- KDy(SO$_{4}$)$_{2}$·H$_{2}$O (space group P2$_{1}$/c, No. 14): r²SCAN mean atomic volume 12 Å^3/atom
- CeBa$_{2}$S$_{4}$ (space group Pbam, No. 55): r2SCAN+rVV10 mean atomic volume 30 Å^3/atom
- Sc$_{3}$BiTe$_{6}$ (space group R3m, No. 160): rVV10 mean atomic volume 32 Å^3/atom
- Np$_{3}$Na$_{2}$KSe$_{6}$ (space group C2/m, No. 12): r2SCAN+rVV10 mean atomic volume 28 Å^3/atom